[r2SCAN+rVV10] BaBi3O5Cl (#8): net moment per formula unit = 0.00 μB
[DFT-r2SCAN] Ti3Ta3N7 (#146): net moment per formula unit = 0.00 μB
[LDA+U] DyNiSb2 (P4/nmm) (remark: other calculations of this phase find no net moment): net moment per formula unit = 5.08 μB
[r2SCAN+rVV10] delafossite CuScO2 (#166): net moment per formula unit = 0.00 μB
[DFT-PBEsol] tetragonal Mo5Si3 (#140): net moment per formula unit = 0.00 μB
[r2SCAN+U] BeCrO4 (#216): net moment per formula unit = 0.00 μB
[DFT-PBEsol] MgCrRh4Ga2 (P4/mmm): net moment per formula unit = 0.00 μB
[DFT-r2SCAN] Y2Pd (#62): net moment per formula unit = 0.00 μB